First-principles data

Compound  Space group  System  Functional  Remark  Result  experiment
lindgrenite (Cu$_{3}$Mo$_{2}$O$_{8}$(OH)$_{2}$)  -  -  r²SCAN  -  C44 29.1 GPa; C55 34.0 GPa; C66 36.3 GPa; C15 8.7 GPa; C25 2.2 GPa; C35 9.9 GPa  -
Ag2CdSiSTe3  Cm  Cm order with 50% unlike pairs  r²SCAN  -  volume 29 Å³ per atom  -
α-gallia  #167  T/K = 600  r²SCAN  -  κ$_{L}$ along a 6.7 W m-1 K-1; LTC along the b-axis 6.7 W m-1 K-1; κ$_{L}$ along c 7.8 W m-1 K-1  -
V$_{2}$O$_{3}$(OH)$_{2}$  #12  -  r2SCAN+U+rVV10  -  constant-volume specific heat capacity at 298 K 0.742 J/(g K)  -
C$_{22}$H$_{28}$Cl$_{6}$O$_{9}$  #160  -  HSE  -  calculated direct band gap 5.59 eV; calculated energy gap including spin-orbit interaction 5.56 eV  -
Cs$_{2}$BiSb$_{2}$ (cesium bismuth antimonide)  #69  -  r2SCAN+rVV10 shifted to the HSE06 gap  -  refractive index n (λ → ∞) 3.30; high-frequency dielectric constant 10.9; index of refraction at 589 nm 3.56; static electronic birefringence 1.480; 589 nm birefringence 1.505; optical absorption edge at 1 μm⁻¹ (direct transitions only) 0.49 eV  -
dysprosium vanadate  #88  -  r²SCAN  -  frequency of the highest phonon mode 921 cm^-1; highest zone-center longitudinal optical phonon frequency 920 cm^-1; phonon band centre 386 cm^-1; Θ$_{D}$ from the first moment of the phonon DOS 741 K; widest gap in the phonon density of states 223 cm^-1; zero-point energy 71.9 meV per atom  -
LaRuGa$_{2}$ intermetallic  #11  -  r²SCAN  -  ε$_{2}$ at 3 eV excluding the intraband (Drude) term 15; ε$_{2}$ at 5 eV excluding the intraband (Drude) term 9.9  -
Ti5Sn3  P63/mcm  (10-12) surface  r²SCAN  -  E$_{vac}$ − E$_{F}$ 4.3 eV  -
orthorhombic SrZrO$_{3}$(010)/face-centered cubic Au(100) interface  -  -  r2SCAN+rVV10  this method missed its lab check  normal component of the film's electronic dielectric tensor 4.25  -
MnFe3Al  P21/c  -  r²SCAN  -  shear modulus G 68 GPa; tensile modulus 173 GPa  -
RbFePaO$_{4}$ (rubidium iron protactinium oxide)  #74  -  r2SCAN+U  -  absolute value of the spin moment μ$_{S}$ at the Fe site (SOC included) 3.41 μB  -
Mn4AlSnC2  P-6m2  -  r²SCAN  -  resistivity × MFP, worst axis 89.8 ×10⁻¹⁶ Ω m²  -
Li$_{5}$PuO$_{5}$ (lithium plutonium oxide)  #12  -  r2SCAN+U  -  absolute value of the spin moment μ$_{S}$ at the Pu site (SOC included) 2.52 μB  -
berlinite (AlPO4)  P3121  -  r²SCAN  -  K/μ 0.99; compressional wave velocity 5.45 km s⁻¹; transverse sound velocity 3.57 km s⁻¹; average sound velocity 3.92 km s⁻¹; Debye temp. 496 K; minimal lattice thermal conductivity (k$_{min}$) 1.3 W m-1 K-1  longitudinal speed of sound = 5.29 km/s (α-quartz type, 298 K, Hill average from single-crystal constants, ultrasonic pulse), transverse speed of sound = 3.55 km/s (α-quartz type, 298 K, Hill average from single-crystal constants, ultrasonic pulse), Debye temperature = 492.5 K (α-quartz type, 298 K, from elastic constants, ultrasonic pulse)
Ca$_{3}$PI$_{3}$  #214  T/K = 300  r2SCAN+rVV10  -  lattice thermal conductivity κ$_{l}$ in the absence of isotopic disorder 1.4 W m-1 K-1; heat capacity at constant volume (C$_{v}$) 1.20 MJ/(m³ K); heat-capacity-weighted anharmonic linewidth (% of frequency) 2.0; cubic anharmonic force as a percentage of the harmonic force at classical thermal displacements 21  -
AgMgGaTe$_{3}$ (silver magnesium gallium telluride)  #20  -  G0W0@r2SCAN (with r2SCAN's spin-orbit coupling added)  -  calculated direct bandgap E$_{g}$,dir (G0W0 with SOC) 1.83 eV; calculated difference between the direct and fundamental band gaps (G0W0+SOC) 0.00 eV  -
BaMg$_{2}$IrAl intermetallic  #123  -  r²SCAN  -  Ba 5p orbital occupancy per atom 6.0; mean energy of the filled barium 5p states measured from the Fermi level -14.30 eV; Ir 5d orbital occupancy per atom 8.6; mean energy of the filled iridium 5d states measured from the Fermi level -2.74 eV; Al 3p orbital occupancy per atom 2.8; mean energy of the filled aluminum 3p states measured from the Fermi level -2.25 eV  -
La$_{6}$UO$_{12}$ (lanthanum uranium oxide)  #148  p-type conduction  r2SCAN+SOC  The holes are so heavy that they may hop rather than move in bands, which the calculation assumes  peak thermoelectric power factor per relaxation time at 300 K 14 ×10¹⁰ W/(m K² s); peak thermoelectric power factor per relaxation time at 600 K 13 ×10¹⁰ W/(m K² s); peak thermoelectric power factor per relaxation time at 900 K 11 ×10¹⁰ W/(m K² s)  -
Co3Pt2Al  P4/mmm  (110) surface, 7.6 Å film  r2SCAN+rVV10  doubtful: it includes the strain energy of another functional's geometry  surface energy σ 2.3 J/m²  -
BaSrMgBi$_{2}$ intermetallic  #36  p-type conduction  r2SCAN+SOC  The undoped crystal's own electrons and holes change the coefficient by 10 μV/K or more up to 10¹⁹ per cm³ at 600 K and up to 10¹⁹ at 900 K, and the second set's often at heavier doping and lower temperature too. Those values, of which some even have their sign reversed, hang on the gap, and on giving electrons and holes the same relaxation time. r2SCAN usually makes a gap too narrow. HSE06 gives these bands a gap of 0.32 eV  peak thermoelectric power factor per relaxation time at 300 K 2.9 ×10¹⁰ W/(m K² s); peak thermoelectric power factor per relaxation time at 600 K 9.5 ×10¹⁰ W/(m K² s); peak thermoelectric power factor per relaxation time at 900 K 17 ×10¹⁰ W/(m K² s)  -
HfAu4Zn  C2/m  -  r²SCAN  metallic, and in good metals electrons carry most of the heat  K/μ 3.75; compressional wave velocity 3.50 km s⁻¹; transverse sound velocity 1.55 km s⁻¹; average sound velocity 1.75 km s⁻¹; Debye temp. 201 K; minimal lattice thermal conductivity (k$_{min}$) 0.55 W m-1 K-1  -
K$_{3}$(B$_{12}$H$_{12}$)Br  #166  -  r²SCAN  -  centroid of the occupied Br 4p PDOS (E$_{VBM}$ = 0) -0.23 eV  -
LiNO3  R-3c  -  r2SCAN, with a whole hole  -  σ$_{abs}$ at the first N K-edge XAS peak (FCH) 6.266 Mb; energy of the first absorption maximum at the nitrogen K edge in the full-core-hole (FCH) approximation 404.6 eV; position of the first maximum in the first derivative of the full-core-hole N K-edge XAS spectrum 404.2 eV; energy of the strongest N K-edge peak (full core hole) 412.6 eV  -
CdNiPuO$_{6}$ (cadmium nickel plutonium oxide)  #15  -  r2SCAN+U shifted to the HSE06 gap  -  calculated absorption edge offset above E$_{g}$ 0.06 eV; optical absorption edge at 10 μm⁻¹ (direct transitions only) 2.68 eV; coefficient of direct absorption for 589 nm light 0.00 per μm; ideal solar cell efficiency for a 0.5 μm thick absorber with direct absorption only 12.3 %  -
Y$_{3}$Ag$_{2}$Sn$_{4}$ intermetallic  #12  -  r²SCAN  -  nearest-neighbour bond length d(Ag–Sn) 2.76 angstrom; nearest-neighbour bond length d(Y–Ag) 3.08 angstrom; nearest-neighbour bond length d(Y–Sn) 3.17 angstrom  -
La$_{3}$Ag$_{3}$Al$_{2}$ intermetallic  #47  -  r²SCAN  -  calculated bandgap 0.0 eV  -
P4/nmm AgLaOS(001) on P42/mnm TiO2(100)  -  -  r2SCAN+rVV10  -  closest atomic contact across the interface 2.28 angstrom  -
TlSbF$_{4}$  #14  -  r²SCAN  -  vibrational frequency with the highest IR intensity 247 cm^-1; absolute infrared intensity of the most intense band 250 km/mol; sum of IR intensities 1867 km/mol; largest ω$_{LO}$ among the polar modes 556 cm^-1  -
HfSbSe$_{4}$  #12  -  r2SCAN+rVV10  -  hyperbolic bandwidth 0.29 eV; average imaginary part of the interband relative permittivity (800–2500 nm) 2.6  -
YAlS3  Pnma  -  r²SCAN  -  E$_{hull}$ 46 meV per atom; cohesive energy 5.11 eV per atom; density 3.66 g/cm³  -
NbMo$_{2}$CrO$_{6}$ (niobium molybdenum chromium oxide)  #146  constrained to the VMo$_{2}$CrO$_{6}$ lattice  r²SCAN  doubtful  lowest optical phonon frequency at Γ (imaginary shown as negative) 184.0 cm^-1  -